DFT results

Formula & Symmetry & Functional & Remark & Result \\
\hline
Mg1 Y1 Zn4 & No. 191 & DFT (r2SCAN) & - & unit-cell volume (6 atoms) 109.1 Å³ \\
O9 Rh2 Sr3 & No. 167 & DFT (r2SCAN) & - & unit cell volume (hexagonal axes) 1071 Å³; number of formula units Z 6 \\
WMnAl4 & P6422 & DFT (r2SCAN) & - & volume of the unit cell 268.7 Å³; number of atoms in the cell 18 \\
Si1 Sn1 & No. 194 & DFT (PBE) & - & unit cell volume 93.80 Å³; number of atoms in the cell 4 \\
As1 Ba1 O6 Rh1 & No. 149 & DFT-LDA & doubtful: the cell isn't fully relaxed & unit cell volume 124.2 Å³; number of formula units Z 1 \\
LuSi & Cmcm & LAK & - & volume of the conventional unit cell 161.0 Å³; number of atoms in the cell 8 \\
Zr2CN & P3m1 & DFT (PBEsol) & - & unit cell volume 147.6 Å³; number of atoms in the cell 12; volume per atom 12.30 Å³ \\
C2 Fe1 Ni1 O6 & No. 148 & MACE-MPA-0 (machine-learned potential) & not the ground state & conventional cell volume (hexagonal axes) 290.6 Å³; number of atoms in the cell 30; volume per atom 9.688 Å³ \\
Ba1 Cd2 P2 & No. 164 & DFT (r2SCAN) & - & cell volume V (Z = 1) 129.0 Å³ \\
Ga2NP & Cm & rVV10 & - & unit-cell volume (Z = 2) 131.2 Å³ \\
Be3 N4 W1 & No. 215 & hybrid DFT (HSE06) & - & unit cell volume 70.96 Å³; number of formula units Z 1 \\
Cl3 Rb1 & No. 62 & r²SCAN+rVV10 & - & unit cell volume (16 atoms) 464.0 Å³; volume per atom 29.00 Å³ \\
Fe1 Li1 S1 Se1 & No. 24 & SevenNet-l3i5 (machine-learned potential) & not the ground state & cell volume V (16 atoms) 339.7 Å³; volume per atom 21.23 Å³ \\
Nb2 Pd1 S1 Se5 & No. 8 & r²SCAN+D3(BJ) & - & cell volume 389.4 Å³; number of atoms in the cell 18 \\
Al3BP4 & Pmm2 & DFT-LDA & - & unit cell volume 140.7 Å³; number of formula units Z 1 \\
Ba5 Ga5 Sb1 & No. 187 & DFT (r2SCAN) & - & unit cell volume 339.9 Å³; number of atoms in the cell 11; volume per atom 30.90 Å³ \\
Ga2 In1 Sb3 & No. 119 & DFT (PBEsol) & - & cell volume (12 atoms) 366.0 Å³; volume per atom 30.50 Å³ \\
Ag1 S4 V1 Zn1 & No. 82 & PBEsol+U & - & volume of the conventional unit cell (Z = 2) 307.3 Å³; volume per atom 21.95 Å³ \\
Cu3 Hf2 Ni3 & No. 155 & DFT (r2SCAN) & - & unit cell volume (hexagonal axes) 320.3 Å³; number of atoms in the cell 24; volume per atom 13.35 Å³ \\
Pd1 Sb2 Sm1 & No. 129 & DFT (r2SCAN) & - & conventional cell volume 194.6 Å³; number of atoms in the cell 8 \\
PtCu2 & C2/m & PET-MAD-S 1.6 (machine-learned potential) & - & unit cell volume (12 atoms) 155.5 Å³; volume per atom 12.95 Å³ \\
Cs2Mo7O22 & C2/c & DFT (r2SCAN) & - & volume of the unit cell (124 atoms) 1960 Å³ \\
F2 H1 Na3 & No. 71 & DFT (r2SCAN) & - & unit cell volume 150.8 Å³; number of formula units Z 2 \\
Co1 Cu1 & No. 164 & DFT (PBEsol) & - & cell volume (Z = 3) 65.05 Å³ \\
Ga1 Mo1 Pd1 & No. 187 & PET-OMat-S (machine-learned potential) & - & cell volume (Z = 1) 45.77 Å³; volume per atom 15.26 Å³ \\
Ga1 In3 S2 Se1 Te1 & No. 8 & r²SCAN+D3(BJ) & - & volume of the unit cell 459.6 Å³; number of formula units Z 2 \\
bct Sn & No. 139 & GFN1-xTB (tight binding) & - & cell volume V (2 atoms) 39.51 Å³; volume per atom 19.75 Å³ \\
Co1 V1 & No. 65 & SevenNet-l3i5 (machine-learned potential) & doubtful: it relaxed to a cell whose proportions differ from the given one's by over 8% & unit cell volume 92.95 Å³; number of formula units Z 4 \\
Cd2 S4 Se1 Zn3 & No. 160 & DFT (r2SCAN) & - & volume of the unit cell (hexagonal axes) 673.6 Å³; number of formula units Z 3; volume per atom 22.45 Å³ \\
Ge1 Hf1 O4 & No. 59 & PET-OMat-S (machine-learned potential) & - & volume of the unit cell (Z = 2) 130.5 Å³ \\
C2Si & P3m1 & PET-MAD-S 1.6 (machine-learned potential) & - & unit cell volume 52.96 Å³; number of formula units Z 2 \\
Au1 Te3 Tl1 Zr1 & No. 36 & DFT (r2SCAN) & - & unit-cell volume 727.4 Å³; number of formula units Z 4; volume per atom 30.31 Å³ \\